Simulation summary

Task: estimate the DFT-LDA result for a Rh-on-Zr substitution (Rh_Zr) in AlB2-type ZrB₂ (substitution level 1/8).
Answer: energy of substitution 4.38 eV

Task: estimate the r²SCAN result for a Te-on-S substitution (Te_S) in Pb₃SSe₂ (space group C2/c) (substitution level 1/6).
Answer: energy of substitution 0.53 eV

Q: What does HSE give for a Cu-on-Pd substitution (Cu_Pd) in RaPdO₃ (space group P6₃mc) (substitution level 1/6) (remark: doubtful: it includes the strain energy of another functional's geometry)?
A: The energy of substitution is 1.78 eV.

Q: What does MACE-MPA-0 (machine-learned potential) give for a P-on-Se substitution (P_Se) in 1T-VSe₂ (space group P3̄m1) (substitution level 1/18) (remark: doubtful: it includes the strain energy of another functional's geometry)?
A: The energy of substitution is 0.92 eV.

Task: estimate the HSE result for a N-on-C substitution (N_C) (site 2 of 3) in Zr₄Ta₂C₅ (space group C2/m) (substitution level 1/15).
Answer: energy of substitution -1.38 eV

Task: estimate the PET-OMAD-S (machine-learned potential) result for Pb substituting for Ge in Cu2GeTe3 (space group Cm) (1 in 5).
Answer: energy of substitution 0.14 eV

Q: What does GGA-PBEsol give for a Li-on-Ge substitution (Li_Ge) (6-fold site) in ordered Sn₀.₄Ge₀.₆S₀.₂Te₀.₈ (space group Cm) (substitution level 1/9)?
A: The energy of substitution is -1.62 eV.

Task: estimate the GGA-PBEsol result for a Cu-on-Pd substitution (Cu_Pd) (site 2 of 4) in LaY₂Pd₉ (space group P4/mmm) (substitution level 1/18).
Answer: energy of substitution 0.49 eV